Compound & Functional & Remark & Computed Tauc gap [eV] & Refractive index at 633 nm \\
\hline
glassy Al$_{0.51}$B$_{0.49}$O$_{1.5}$ & r2SCAN with HSE06's shift & a learned potential made the glass & 6.682 & 1.574 \\